According to derived from the RPA on formation and cohesion (on PBEsol's orbitals), NiMgGe [Pnma] has a formation energy per Mg atom by the RPA of -1.11 eV.